{"compound": "Cu3Be2H", "space_group": "I-4m2", "method": "r2SCAN meta-GGA", "volume of the unit cell [Å³]": 108.0, "number of atoms in the cell": 12}
{"compound": "ordered NbW0.5Mo0.5", "space_group": "Fm-3m", "method": "SevenNet-l3i5 (machine-learned potential)", "volume of the unit cell (16 atoms) [Å³]": 273.6}
{"compound": "C4VMo7", "space_group": "P3m1", "method": "OFR2", "volume of the unit cell [Å³]": 146.4, "number of formula units Z": 1}
{"compound": "CsCl-type TiRu", "method": "DFT (PBEsol)", "volume of the unit cell [Å³]": 28.21, "number of atoms in the cell": 2}
{"compound": "SrRhH8", "space_group": "I4mm", "method": "r2SCAN meta-GGA", "volume of the unit cell [Å³]": 192.4, "number of atoms in the cell": 20}
{"compound": "BiAlO3", "space_group": "R3m", "method": "r2SCAN meta-GGA", "volume of the unit cell (hexagonal axes) [Å³]": 168.3, "number of atoms in the cell": 15}
{"compound": "NaLi2Cu(CO3)(PO4)", "space_group": "P21/m", "method": "r²SCAN+U", "volume of the unit cell (Z = 2) [Å³]": 271.7}
{"compound": "BaMg2S3", "space_group": "Immm", "method": "DFT (PBEsol)", "volume of the unit cell [Å³]": 270.1, "number of formula units Z": 2, "volume per atom [Å³]": 22.51}
{"compound": "ordered Mg6AgAl0.5Ga0.5", "space_group": "Cmmm", "method": "DFT (PBEsol)", "volume of the unit cell (32 atoms) [Å³]": 654.7}
{"compound": "LiBa2CuAs2", "space_group": "P-6m2", "method": "r2SCAN meta-GGA", "volume of the unit cell [Å³]": 156.2, "number of formula units Z": 1, "volume per atom [Å³]": 26.03}
{"compound": "PbBi2S4", "space_group": "Pnma", "method": "DFT (PBEsol)", "volume of the unit cell [Å³]": 682.4, "number of atoms in the cell": 28}
{"compound": "As4Se5", "space_group": "P21/m", "method": "DFT-LDA", "volume of the unit cell [Å³]": 451.6, "number of atoms in the cell": 18, "volume per atom [Å³]": 25.09}
{"compound": "ZrGeO3", "space_group": "P21/c", "method": "r2SCAN meta-GGA", "volume of the unit cell (20 atoms) [Å³]": 280.2, "volume per atom [Å³]": 14.01}
{"compound": "BaIr2O6", "space_group": "P-31m", "method": "HSE06 hybrid DFT", "volume of the unit cell [Å³]": 134.9, "number of formula units Z": 1}
{"compound": "cubic Rb3Sb", "space_group": "Fm-3m", "method": "r²SCAN+rVV10", "volume of the unit cell [Å³]": 668.8, "number of atoms in the cell": 16}
{"compound": "LuInN2", "space_group": "I41/amd", "method": "PET-OMAD-S+D3(BJ) (machine-learned potential)", "volume of the unit cell [Å³]": 198.5, "number of formula units Z": 4}